sillenite bismuth silicon oxide | HSE06 with spin-orbit coupling where it matters, at 300 K | density-of-states mass of the electrons in HSE06: 1.68 mₑ